First-principles data

With r²SCAN, we obtain for Ti4Pd in I4/mmm an electronic DOS in a window of about ±0.2 eV centered on the Fermi energy of 1.278 states/eV per atom, a directionally averaged bare plasma frequency of 4.222 eV, a basal-plane Drude plasma energy ħω_p of 4.673 eV, a free-carrier plasma energy in the c direction of 3.130 eV, a ρ × λ (directional average) of 8.344 10⁻¹⁶ Ω m² and a (ρλ)_ab of 6.818 10⁻¹⁶ Ω m².
With LDA, we obtain for Al<sub>2</sub>Ga<sub>2</sub>Sc in I4/mmm an electronic DOS in a window of about ±0.2 eV centered on the Fermi energy of 0.474 states/eV per atom.
Calculations on B2 rhodium aluminide (uniaxial strain ∥ [110]: +2%) with vdW-DF-cx yield an electronic DOS in a window of about ±0.2 eV centered on the Fermi energy of 0.345 states/eV per atom, a ⟨v<sub>F</sub>⟩ of 4.937 10⁵ m/s, an E<sub>strained</sub> − E<sub>unstrained</sub> of 4.224 meV per atom and a longitudinal stress in uniaxial tension (+) or compression (−) of 5.263 GPa.
Calculations on InV<sub>2</sub> in I4/mmm (+3% [001] uniaxial strain, lateral dimensions fixed) with TM yield an electronic DOS in a window of about ±0.2 eV centered on the Fermi energy of 0.739 states/eV per atom and a ⟨v<sub>F</sub>⟩ of 3.378 10⁵ m/s.
Calculations on PbAu<sub>6</sub>Ti in C2/m with r²SCAN yield an electronic DOS in a window of about ±0.2 eV centered on the Fermi energy of 0.428 states/eV per atom.
Calculations on ScRhAgAu in Pmmm with r²SCAN+SOC yield an electronic DOS in a window of about ±0.2 eV centered on the Fermi energy of 0.132 states/eV per atom.
With GGA-PBEsol, we obtain for Si<sub>2</sub>CGe in Pmm2 (-2.25% [010] uniaxial strain, lateral dimensions fixed) (remark: doubtful: the k-mesh, or the interpolation on it, may be too coarse) an electronic DOS in a window of about ±0.2 eV centered on the Fermi energy of 0.186 states/eV per atom, a ⟨v<sub>F</sub>⟩ of 5.429 10⁵ m/s, a directionally averaged bare plasma frequency of 3.416 eV, a ρ × λ (directional average) of 25.96 10⁻¹⁶ Ω m², an E<sub>strained</sub> − E<sub>unstrained</sub> of 4.963 meV per atom and a longitudinal stress in uniaxial tension (+) or compression (−) of -4.724 GPa.
With GGA-PBEsol, we obtain for L12 ZrPt3 in Pm-3m (+1.5% biaxial strain in the (001) plane, other dimensions held) an electronic DOS in a window of about ±0.2 eV centered on the Fermi energy of 0.163 states/eV per atom, a ⟨v<sub>F</sub>⟩ of 3.741 10⁵ m/s, an E<sub>strained</sub> − E<sub>unstrained</sub> of 11.98 meV per atom and a half-trace of the in-plane stress tensor (compression negative) of 7.715 GPa.
Calculations on FeReB<sub>2</sub> in Amm2 (at the lattice parameters of MnFeB<sub>2</sub>) with HSE yield an electronic DOS in a window of about ±0.2 eV centered on the Fermi energy of 0.321 states/eV per atom, a near-E<sub>F</sub> spin polarization of -1.11 % and a maximum spin magnetic moment on a single atom of 2.637 Bohr magnetons.
With GGA-PBEsol, we obtain for V<sub>2</sub>Ti<sub>2</sub>C<sub>3</sub> in R3m ((0001)-plane biaxial strain: +2%) an electronic DOS in a window of about ±0.2 eV centered on the Fermi energy of 0.524 states/eV per atom, an E<sub>strained</sub> − E<sub>unstrained</sub> of 10.98 meV per atom and a half-trace of the in-plane stress tensor (compression negative) of 8.560 GPa.
With LDA, we obtain for Y3NiAl3Ge2 in P-62m an electronic DOS in a window of about ±0.2 eV centered on the Fermi energy of 0.493 states/eV per atom.
With HSE, we obtain for the (101) surface of Ru2CuAl3 in P4/mmm (11.4 Å film) an electronic DOS in a window of about ±0.2 eV centered on the Fermi energy of 0.277 states/eV per atom.
Calculations on Pd<sub>2</sub>PtTi in P4/mmm with LDA (remark: doubtful: the average over energy may be far from the value at the Fermi level itself, and can even change the other way) yield an electronic DOS in a window of about ±0.2 eV centered on the Fermi energy of 0.390 states/eV per atom and a ⟨v<sub>F</sub>⟩ of 2.463 10⁵ m/s.
With GGA-PBEsol, we obtain for yttrium ruthenium boride (YRu3B2) in P6/mmm (using the URu3B2 cell parameters) an electronic DOS in a window of about ±0.2 eV centered on the Fermi energy of 0.604 states/eV per atom.
Calculations on Pt<sub>7</sub>Y in Fm-3m (at the lattice parameters of ScPt<sub>7</sub>) with WC (remark: doubtful) yield an electronic DOS in a window of about ±0.2 eV centered on the Fermi energy of 0.969 states/eV per atom.
Calculations on FeCo<sub>5</sub> in Cmmm (at the lattice parameters of Cu<sub>5</sub>Fe) with BLYP yield an electronic DOS in a window of about ±0.2 eV centered on the Fermi energy of 1.049 states/eV per atom, a near-E<sub>F</sub> spin polarization of -72.11 % and a maximum spin magnetic moment on a single atom of 2.670 Bohr magnetons.
Calculations on NbPt3 in P63/mmc with SCAN yield an electronic DOS in a window of about ±0.2 eV centered on the Fermi energy of 0.632 states/eV per atom.
Calculations on IrPtCuAl3 in Pmm2 with r²SCAN yield an electronic DOS in a window of about ±0.2 eV centered on the Fermi energy of 0.469 states/eV per atom.
Calculations on HfMoS3Te in P3m1 with rVV10 yield an electronic DOS in a window of about ±0.2 eV centered on the Fermi energy of 0.234 states/eV per atom, a G<sub>H</sub> of 23.26 GPa, a Young's modulus E in the Hill approximation of 58.26 GPa, an elastic constant C<sub>11</sub> of 118.3 GPa, an elastic constant C<sub>12</sub> of 19.72 GPa and an elastic constant C<sub>13</sub> of 14.95 GPa.
Calculations on AgAu<sub>2</sub>Y<sub>3</sub> in P4/mmm with r²SCAN+D3(BJ)+SOC yield an electronic DOS in a window of about ±0.2 eV centered on the Fermi energy of 0.523 states/eV per atom.
With HSE, we obtain for InNiPdCd in F-43m an electronic DOS in a window of about ±0.2 eV centered on the Fermi energy of 0.345 states/eV per atom, a ⟨v<sub>F</sub>⟩ of 10.55 10⁵ m/s, a G<sub>H</sub> of 30.63 GPa, a Young's modulus E in the Hill approximation of 84.97 GPa, an elastic constant C<sub>11</sub> of 137.9 GPa and an elastic constant C<sub>12</sub> of 119.0 GPa.
With OFR2, we obtain for Sc<sub>4</sub>AsSb<sub>2</sub>Bi in P2/m an electronic DOS in a window of about ±0.2 eV centered on the Fermi energy of 0.159 states/eV per atom.
With r²SCAN, we obtain for AgRh<sub>3</sub>Ir<sub>2</sub> in P3m1 (uniaxial strain ∥ [0001]: -1.5%) an electronic DOS in a window of about ±0.2 eV centered on the Fermi energy of 1.192 states/eV per atom, an E<sub>strained</sub> − E<sub>unstrained</sub> of 3.092 meV per atom and a longitudinal stress in uniaxial tension (+) or compression (−) of -4.667 GPa.
With GGA-PBEsol, we obtain for hexagonal C40 titanium disilicide (uniaxial strain ∥ [1-100]: +1.5%) an electronic DOS in a window of about ±0.2 eV centered on the Fermi energy of 0.404 states/eV per atom, an E<sub>strained</sub> − E<sub>unstrained</sub> of 3.082 meV per atom and a longitudinal stress in uniaxial tension (+) or compression (−) of 4.624 GPa.